Computed values

trigonal O6 Sc2 Se1 [P321], T = 600 K / r2SCAN / 50% thermal conductivity accumulation frequency at 100 nm grain size: 77 1/cm / 90% thermal conductivity accumulation frequency at 100 nm grain size: 232 1/cm